At the PET-OMat-S (machine-learned potential) level, the Mn-Fe-Co-Ni compound Mn2FeCoNi12 in I4/mmm shows a cell volume of 355.6 Å³ and a number of formula units Z of 2.
According to MACE-MPA-0 (machine-learned potential), lead zirconium tin oxide (Pb2ZrSnO6) in P4mm has a cell volume of 147.1 Å³ and a number of atoms in the cell of 10.
At the PET-OMAD-S (machine-learned potential) level, the La-Ga-Al compound LaGa3Al in I4mm (remark: doubtful: it relaxed to a cell whose proportions differ from the given one's by over 8%) shows a cell volume (Z = 2) of 199.8 Å³.
At the r²SCAN level, sodium terbium sulfide (NaTbS2) in R-3m shows a cell volume (hexagonal axes) of 272.5 Å³ and a number of formula units Z of 3.
At the r²SCAN level, LaB4 in P4/mbm shows a cell volume (Z = 4) of 224.3 Å³.
At the r²SCAN+D4 level, Bi2SeS2 in Pnma shows a cell volume of 526.0 Å³ and a number of formula units Z of 4.
According to r²SCAN+D4, mercury zirconium chloride (Hg4ZrCl5) in Cmmm has a cell volume (Z = 2) of 602.0 Å³.
According to HSE, lutetium hafnate (Lu2Hf2O7) in C2/m has a cell volume of 541.6 Å³ and a number of formula units Z of 4.